Calculated properties

Calculations on a two-dimensional (2D) nanosheet of ILaPt (P-3m1, No. 164) (2 layers) with HSE06+D3 yield a cleavage energy of 0.2 J/m2.
With HSE06+D3, we obtain for a two-dimensional (2D) nanosheet of kaolinite Al<sub>2</sub>H<sub>4</sub>O<sub>9</sub>Si<sub>2</sub> (2 layers) a cleavage energy of 0.8 J/m2.
Calculations on a sheet of MnV2S6 (C2/m) (1 layer) with rVV10 (remark: doubtful) yield a cleavage energy of 0.4 J/m2.
With SevenNet-0+D3(BJ) (machine-learned potential), we obtain for a two-dimensional (2D) nanosheet of ISY (Pmmn, No. 59) (2 layers) a cleavage energy of 0.2 J/m2.
Calculations on a sheet of OsO2Cl2 (I4/mmm) (1 layer) with r²SCAN+D3(BJ) (remark: doubtful) yield a cleavage energy of 0.3 J/m2.
With rVV10, we obtain for a two-dimensional (2D) nanosheet of PbSSeSn (Pm, No. 6) (2 layers) a cleavage energy of 0.6 J/m2.
Calculations on a two-dimensional (2D) nanosheet of GaTe (R-3m, No. 166) (1 layer) with HSE06+D3 yield a cleavage energy of 0.2 J/m2.
With rVV10, we obtain for a two-dimensional (2D) nanosheet of ClCrS (P3m1, No. 156) (2 layers) a cleavage energy of 0.4 J/m2.